Crystal & Space group & Functional & Result \\
\hline
Al$_{2}$CuRu & #123 & r²SCAN & ruthenium 4d occupation number per atom 7.7; E$_{F}$-referenced center of mass of the occupied Ru 4d partial DOS -2.82 eV; copper 3d occupation number per atom 9.7; E$_{F}$-referenced center of mass of the occupied Cu 3d partial DOS -4.12 eV; aluminum 3p occupation number per atom 2.2; E$_{F}$-referenced center of mass of the occupied Al 3p partial DOS -4.52 eV \\
Mn$_{4}$Sr$_{7}$O$_{15}$ & #14 & r2SCAN+U & manganese 3d occupation number per atom 4.8; centroid of the occupied Mn 3d PDOS (E$_{VBM}$ = 0) -3.50 eV; oxygen 2p occupation number per atom 5.1; centroid of the occupied O 2p PDOS (E$_{VBM}$ = 0) -1.89 eV \\
GaCuNi$_{2}$ & #59 & r²SCAN & nickel 3d occupation number per atom 8.9; E$_{F}$-referenced center of mass of the occupied Ni 3d partial DOS -1.85 eV; copper 3d occupation number per atom 9.7; E$_{F}$-referenced center of mass of the occupied Cu 3d partial DOS -3.19 eV; gallium 4s occupation number per atom 1.3; E$_{F}$-referenced center of mass of the occupied Ga 4s partial DOS -7.63 eV \\
Ti$_{2}$ScBa$_{3}$O$_{9}$ & #164 & r²SCAN & barium 5p occupation number per atom 5.9; E$_{F}$-referenced center of mass of the occupied Ba 5p partial DOS -10.14 eV; scandium 3d occupation number per atom 1.2; E$_{F}$-referenced center of mass of the occupied Sc 3d partial DOS -2.46 eV; titanium 3d occupation number per atom 2.0; E$_{F}$-referenced center of mass of the occupied Ti 3d partial DOS -2.79 eV \\
Ba$_{6}$Ca$_{6}$MgC$_{13}$O$_{39}$ & #146 & r²SCAN & barium 5p occupation number per atom 6.0; centroid of the occupied Ba 5p PDOS (E$_{VBM}$ = 0) -10.59 eV; carbon 2p occupation number per atom 1.4; centroid of the occupied C 2p PDOS (E$_{VBM}$ = 0) -5.99 eV; oxygen 2p occupation number per atom 4.9; centroid of the occupied O 2p PDOS (E$_{VBM}$ = 0) -3.17 eV \\
CaRb$_{6}$Te$_{4}$ & #186 & r2SCAN+rVV10 & rubidium 4p occupation number per atom 6.0; centroid of the occupied Rb 4p PDOS (E$_{VBM}$ = 0) -10.88 eV; tellurium 5s occupation number per atom 1.8; centroid of the occupied Te 5s PDOS (E$_{VBM}$ = 0) -8.85 eV; tellurium 5p occupation number per atom 5.4; centroid of the occupied Te 5p PDOS (E$_{VBM}$ = 0) -0.46 eV \\
Eu$_{2}$BaF$_{8}$ & #12 & r²SCAN & barium 5p occupation number per atom 5.9; centroid of the occupied Ba 5p PDOS (E$_{VBM}$ = 0) -9.71 eV; europium 5d occupation number per atom 0.9; centroid of the occupied Eu 5d PDOS (E$_{VBM}$ = 0) -3.38 eV; europium 4f occupation number per atom 6.1; centroid of the occupied Eu 4f PDOS (E$_{VBM}$ = 0) -0.54 eV \\
InNi$_{6}$Sc$_{13}$ & #166 & r²SCAN & indium 5p occupation number per atom 3.1; E$_{F}$-referenced center of mass of the occupied In 5p partial DOS -1.91 eV \\